DFT results

Ca3Tl2I8 [C2/m] was studied in r2SCAN+rVV10, where its energy above hull equals 42 meV/atom, its cohesive energy equals 3.23 eV/atom, its density equals 4.50 g/cm³ and its formation energy with spin-orbit coupling equals -1.426 eV/atom. Within r2SCAN+U, Ca3LaCr2Ti2O12 [P1] is found to have an energy above hull of 14 meV/atom and a density of 4.83 g/cm³. Within r²SCAN, Cu3Na2Ge4O12 [P-1] is found to have an energy above hull of 32 meV/atom, a cohesive energy of 4.56 eV/atom and a density of 4.65 g/cm³. Within r²SCAN, Ca2SeS [P4/nmm] is found to have an energy above hull of 11 meV/atom, a cohesive energy of 4.79 eV/atom and a density of 3.22 g/cm³. Within r²SCAN, Zn2AgBO4 [I-42m] is found to have an energy above hull of 45 meV/atom, a cohesive energy of 4.56 eV/atom and a density of 6.27 g/cm³. Sc2YLi3Se6 [C2/m] was studied in r²SCAN, where its energy above hull equals 6 meV/atom, its cohesive energy equals 4.54 eV/atom and its density equals 4.33 g/cm³. Sr2TeSe5 [P21212] was studied in r2SCAN+rVV10, where its energy above hull equals 0.0 meV/atom, its cohesive energy equals 3.71 eV/atom, its density equals 5.35 g/cm³ and its formation energy with spin-orbit coupling equals -1.214 eV/atom. ZrAgTlTe3 [P21/m] was studied in r2SCAN+rVV10, where its energy above hull equals 0.0 meV/atom, its cohesive energy equals 3.84 eV/atom, its density equals 7.29 g/cm³ and its formation energy with spin-orbit coupling equals -0.643 eV/atom. C6H11NO2 [P-1] was studied in r2SCAN+rVV10, where its energy above hull equals 87 meV/atom, its cohesive energy equals 4.50 eV/atom and its density equals 1.43 g/cm³. ReAgKCl6 [P-31c] was studied in r2SCAN+rVV10, where its energy above hull equals 48 meV/atom, its cohesive energy equals 3.40 eV/atom, its density equals 3.66 g/cm³ and its formation energy with spin-orbit coupling equals -1.174 eV/atom. MoP2O7 [C2] was studied in r2SCAN+U, where its energy above hull equals 20 meV/atom and its density equals 3.71 g/cm³. Within r2SCAN+rVV10, Ru2Cs4OCl10 [Pbca] is found to have an energy above hull of 28 meV/atom, a cohesive energy of 3.55 eV/atom and a density of 3.71 g/cm³. Within r²SCAN, PaLuO4 [P4/mmm] is found to have an energy above hull of 0.0 meV/atom, a cohesive energy of 7.66 eV/atom, a density of 10.38 g/cm³ and a formation energy with spin-orbit coupling of -3.991 eV/atom. NpCdErO6 [P42nm] was studied in r²SCAN (remark: 4f levels left out), where its energy above hull equals 61 meV/atom and its density equals 7.96 g/cm³. C14H10O4N2 [P-1] was studied in r2SCAN+rVV10, where its energy above hull equals 247 meV/atom, its cohesive energy equals 5.31 eV/atom and its density equals 1.62 g/cm³. Within r²SCAN, GdO2 [C2/m] is found to have an energy above hull of 0.0 meV/atom, a cohesive energy of 6.36 eV/atom and a density of 7.79 g/cm³. HoNaCl4 [P2/c] was studied in r2SCAN+rVV10 (remark: 4f levels left out), where its energy above hull equals 9 meV/atom and its density equals 3.46 g/cm³. Sn4GeS5 [I4] was studied in r²SCAN, where its energy above hull equals 113 meV/atom, its cohesive energy equals 3.51 eV/atom, its density equals 4.86 g/cm³ and its formation energy with spin-orbit coupling equals -0.330 eV/atom. Within r2SCAN+rVV10, AgNa2AsSe4 [I-4] is found to have an energy above hull of 45 meV/atom, a cohesive energy of 2.97 eV/atom and a density of 4.38 g/cm³. AuLaBaTeSe2 [Cmcm] was studied in r2SCAN+rVV10, where its energy above hull equals 62 meV/atom, its cohesive energy equals 4.72 eV/atom, its density equals 6.81 g/cm³ and its formation energy with spin-orbit coupling equals -1.690 eV/atom. Ba6RhAu [P-31c] was studied in r²SCAN, where its energy above hull equals 8 meV/atom, its cohesive energy equals 2.97 eV/atom, its density equals 4.61 g/cm³ and its formation energy with spin-orbit coupling equals -0.328 eV/atom. Cs3Nb2I9 [P63/mmc] was studied in r2SCAN+rVV10, where its energy above hull equals 0.0 meV/atom, its cohesive energy equals 3.22 eV/atom, its density equals 5.03 g/cm³ and its formation energy with spin-orbit coupling equals -1.136 eV/atom. YNH3Br3 [P-1] was studied in r2SCAN+rVV10, where its energy above hull equals 2 meV/atom, its cohesive energy equals 3.89 eV/atom and its density equals 3.44 g/cm³. CrScSr3O6 [R-3c] was studied in r2SCAN+U, where its energy above hull equals 0.0 meV/atom and its density equals 5.11 g/cm³.